Calculated properties

Q: What does r2SCAN give for PRuZn (space group Pnma)?
A: The average Bader volume per Ru atom is 15.6 Å3, the average Bader volume per Zn atom is 11.7 Å3 and the average Bader volume per P atom is 14.8 Å3.

Q: What does r2SCAN give for AlLa4Si3 (space group Pmm2)?
A: The average Bader volume per La atom is 26.3 Å3, the average Bader volume per Al atom is 22.9 Å3 and the average Bader volume per Si atom is 29.0 Å3.